monoclinic Ag4ZrAs3 (Pm) | r2SCAN+rVV10 | magnetic moment 0.00 μB per formula unit
triclinic Bi2AgF12 (P-1) | PBE | magnetic moment 0.00 μB per formula unit
orthorhombic V3GeO8 (Immm) | r2SCAN-L (remark: another spin order may be lower) | magnetic moment 3.0 μB per formula unit
monoclinic VZrO4 (P2/c) | r2SCAN+U | magnetic moment 0.00 μB per formula unit
rhombohedral VBO3 (R-3) | r²SCAN (remark: not the ground state) | magnetic moment 0.00 μB per formula unit
rhombohedral Ta3CN (R3m) | r²SCAN | magnetic moment 0.00 μB per formula unit
cubic CaSr3Br8 (Pm-3m) | r2SCAN+rVV10 | magnetic moment 0.00 μB per formula unit
PbRuO3 (Pm-3m) | PBE (remark: another spin order may be lower) | magnetic moment 1.49 μB per formula unit
orthorhombic ZrSrBaO4 (Cmme) | r²SCAN | magnetic moment 0.00 μB per formula unit
cubic RhNaO2 (Fd-3m) | r²SCAN | magnetic moment 0.00 μB per formula unit
trigonal Zr10Sc7Li4N19 (P-3m1) | r²SCAN | magnetic moment 0.00 μB per formula unit
SrMnSi2 (I4/mmm) | SCAN (remark: another spin order may be lower) | magnetic moment 2.55 μB per formula unit
tetragonal Ba5Sb4Te3 (I4/mmm) | r2SCAN+rVV10 | magnetic moment 0.00 μB per formula unit
orthorhombic ScHoBr2Cl4 (F222) | r2SCAN+rVV10 (remark: 4f moments left out) | magnetic moment 0.00 μB per formula unit
C15 Co2Ta (Fd-3m) | r2SCAN+rVV10 | magnetic moment 3.10 μB per formula unit
cubic CrC (Fm-3m) | HSE06 (remark: other calculations of this phase find no net moment) | magnetic moment 2.00 μB per formula unit
tetragonal AuBi2O2I3 (P4/nmm) | r2SCAN+rVV10 | magnetic moment 0.00 μB per formula unit
Y2Rh3Ge5 (Ibam) | r²SCAN (remark: the magnetic order is undecided) | magnetic moment 0.13 μB per formula unit
orthorhombic TaGaO4 (P21212) | r²SCAN | magnetic moment 0.00 μB per formula unit
rhombohedral Cu4KP2 (R-3m) | r²SCAN | magnetic moment 0.00 μB per formula unit
AmPt (Cmcm) | r²SCAN | magnetic moment 6.77 μB per formula unit
trigonal PbGaBaH (P3m1) | r²SCAN | magnetic moment 0.00 μB per formula unit
trigonal MnSeTe (P3m1) | HSE06 | magnetic moment 3.06 μB per formula unit
tetragonal CdBeGe2P4 (I-4) | r2SCANh | magnetic moment 0.00 μB per formula unit